Computed values

Formula, Space group, Theory, Mean Bader basin volume (Sr) [Å³], Mean Bader basin volume (Co) [Å³], Mean Bader basin volume (Zn) [Å³]
Zn₃Co₂Sr, P6/mmm, r2SCAN, 18.6, 16.1, 17.3